First-principles data

MgIrPtZn (space group F$\bar{4}$3m) | MACE-MPA-0 (machine-learned potential) | cell volume V 235.1 Å³ | number of atoms in the cell 16 | volume per atom 14.70 Å³